Simulation summary

Cu2CdSiTe2Se2 [Fmm2], N on Se's site, in the growth that favours it most by r2SCAN+rVV10 with HSE06 band edges → formation energy with Fermi level in mid gap 2.87 eV
alpha-titanium nitride iodide, vacant nitrogen site (VN), assuming phase equilibrium with the bulk decomposition products by r2SCAN+rVV10 with HSE06 band edges (remark: further charges may be stable) → formation energy with Fermi level in mid gap 1.75 eV